Simulation summary

- junction between Al0.1875Ga0.8125N and In0.125Ga0.875N, strained to Al0.1875Ga0.8125N (10−10): HSE06 + SOC (remark: this method failed a lab check: barrier for holes) valence band discontinuity ΔEv (positive if higher in Al0.1875Ga0.8125N) -0.283 eV